DFT results

Calculations on tetragonal BaB2C2 (No. 140) with r²SCAN yield a phonon band centre of 568 1/cm, a Debye temperature from the first moment of the phonon density of states of 1089 K, a width of the widest forbidden frequency range between phonon bands of 18 1/cm, a zero-point energy of 105.6 meV per atom and a constant-volume specific heat (Cv, 298 K) of 0.390 J g⁻¹ K⁻¹.

With r²SCAN+rVV10, we obtain for cubic sodium bismuthide an average phonon frequency of the Na atoms of 131 1/cm and an average phonon frequency of the Bi atoms of 55 1/cm.

Calculations on trigonal MnPdTeO6 (No. 163) with r²SCAN+U yield an average phonon frequency of the Mn atoms of 171 1/cm, an average phonon frequency of the Pd atoms of 274 1/cm, an average phonon frequency of the Te atoms of 247 1/cm and an average phonon frequency of the O atoms of 470 1/cm.

With r²SCAN+rVV10, we obtain for rhombohedral In4SnSe8 (No. 160) a phonon band centre of 131 1/cm, a Debye temperature from the first moment of the phonon density of states of 250 K, a width of the widest forbidden frequency range between phonon bands of 0 1/cm, a zero-point energy of 24.3 meV per atom and a constant-volume specific heat (Cv, 298 K) of 0.258 J g⁻¹ K⁻¹.

With r²SCAN+rVV10, we obtain for Sr2CuCl6 (P21/c) an average phonon frequency of the Sr atoms of 108 1/cm, an average phonon frequency of the Cu atoms of 150 1/cm and an average phonon frequency of the Cl atoms of 166 1/cm.

Calculations on Ba3GeS5 (Pnma) with r²SCAN+rVV10 yield an average phonon frequency of the Ba atoms of 83 1/cm, an average phonon frequency of the Ge atoms of 223 1/cm and an average phonon frequency of the S atoms of 209 1/cm.

Calculations on rhombohedral TlInS2 (thallium indium disulfide) (No. 166) with r²SCAN yield an average phonon frequency of the Tl atoms of 41 1/cm, an average phonon frequency of the In atoms of 112 1/cm and an average phonon frequency of the S atoms of 205 1/cm.

With r²SCAN+rVV10, we obtain for Bi2OS2 (P4/nmm) an average phonon frequency of the Bi atoms of 86 1/cm, an average phonon frequency of the O atoms of 358 1/cm and an average phonon frequency of the S atoms of 188 1/cm.